r2SCAN with HSE06 band edges predicts that N on O's site in SrAu2O4 (space group I41/a) has an ε(0/+) − Ev of 0.49 eV, an Ec − ε(0/+) of 2.76 eV, an ε(−/0) − Ev of 2.56 eV and an Ec − ε(−/0) of 0.70 eV. LDA gives C10H6Cl6N2O2 (space group P-1) an electron effective mass m* of 1.35 m0. r2SCAN+rVV10 predicts that LiCaBi (space group Pnma) has a root-mean-square displacement of bismuth atoms along a at 298 K of 0.100 angstrom, a Bi rms displacement from equilibrium along b, ⟨u_b²⟩^(1/2), at 298 K of 0.091 angstrom and an rms vibrational amplitude of bismuth in the c direction at 298 K of 0.105 angstrom. r2SCAN gives Ca2RhAl3 (space group P6_3/mmc) a ħω_p of 3.65 eV, a Fermi-surface rms average of vF of 4.54 ×10⁵ m/s, a resistivity–mean free path product (ρλ) of 17.7 ×10⁻¹⁶ Ω m², a smallest intraband plasma frequency of 3.06 eV, a maximum plasma frequency of 3.91 eV and a best-axis ρλ of 15.5 ×10⁻¹⁶ Ω m². mTASK predicts that Br substituting for Se (site 1 of 4) in In7GaSe4S4 (space group P1) (1 in 8) has a largest local magnetic moment (spin contribution) of 0.071 μB. r2SCAN predicts that TaW7 (space group Im-3m) has an incompressibility of 308 GPa. PET-OMAD-S (machine-learned potential) gives PtAgZn6 (space group P-6m2) a VRH shear modulus G of 39.48 GPa, an E_VRH of 107.3 GPa, an elastic stiffness coefficient c11 of 181.1 GPa, an elastic stiffness coefficient c12 of 116.1 GPa, an elastic stiffness coefficient c13 of 88.86 GPa and an elastic stiffness coefficient c33 of 194.7 GPa. HSE06 predicts that Cu2MnGeS2Te2 (space group Fmm2) has a largest local magnetic moment (spin contribution) of 4.491 μB. r2SCAN gives Hf4Ga3Al (space group Pmm2) an incompressibility of 129 GPa. r2SCAN predicts that LaRhCuGaSn (space group P4/nmm) has a ħω_p of 3.36 eV, a Fermi-surface rms average of vF of 4.53 ×10⁵ m/s, a resistivity–mean free path product (ρλ) of 21.4 ×10⁻¹⁶ Ω m², a smallest intraband plasma frequency of 2.46 eV, a maximum plasma frequency of 3.73 eV and a best-axis ρλ of 18.0 ×10⁻¹⁶ Ω m². r2SCAN predicts that ZrS (space group P4/nmm) has a mean coefficient of linear thermal expansion at 100 K of 7.9 ppm/°C, a mean coefficient of linear thermal expansion at 200 K of 11.2 ppm/°C, a mean coefficient of linear thermal expansion at 300 K of 12.2 ppm/°C, a mean coefficient of linear thermal expansion at 400 K of 12.6 ppm/°C, a mean coefficient of linear thermal expansion at 500 K of 12.8 ppm/°C and a mean coefficient of linear thermal expansion at 700 K of 13.1 ppm/°C. r2SCAN+rVV10 gives Ag2TaNbTe5 (space group Cmc2_1) an atomic volume of 24 Å³/atom. PET-MAD-S 1.6 (machine-learned potential) gives YSc6InN8 (space group Cmmm) a lowest zone-centre optic mode frequency (negative when imaginary) of 133.3 cm^-1. phonons alone in r2SCAN, at 300 K gives Nb3Mo (space group Fm-3m) a r2SCAN electron mean free path at 300 K, including any spin-orbit correction of 4.9 nm and a phonon contribution to the electrical resistivity at 300 K of 11.61 μΩ·cm. r2SCAN gives URu6P4 (space group P-6m2) a DOS at the Fermi level (SOC included) of 0.64 per eV per atom. r2SCAN with HSE06 band edges gives the H interstitial (H_{i}) in InTa(PO4)2(SO4) (space group Cc) (in the growth limit that most favours this defect) a formation energy in the +1 charge state with the Fermi level at the valence band maximum of -2.44 eV, a formation energy in the 0 charge state with the Fermi level at the valence band maximum of 1.25 eV and a formation energy in the -1 charge state with the Fermi level at the valence band maximum of 5.98 eV.